LaAuZn2Ge [I4mm] by r2SCAN → resistivity from phonons at 300 K (in the basal plane) 23.25 μΩ cm, resistivity from phonons at 300 K (along c) 30.63 μΩ cm, electron-phonon coupling constant λ 0.484, electrons' mean free path at 300 K 6.898 nm
ordered Mg0.5Zn0.5Zr2 [P4/mmm] by r2SCAN → resistivity from phonons at 300 K (in the basal plane) 57.82 μΩ cm, resistivity from phonons at 300 K (along c) 92.36 μΩ cm, electron-phonon coupling constant λ 0.591, electrons' mean free path at 300 K 2.656 nm
ordered IrGa0.5Al0.5 [P4/mmm] by r2SCAN → resistivity from phonons at 300 K (in the basal plane) 7.864 μΩ cm, resistivity from phonons at 300 K (along c) 9.198 μΩ cm, electron-phonon coupling constant λ 0.174, electrons' mean free path at 300 K 38.13 nm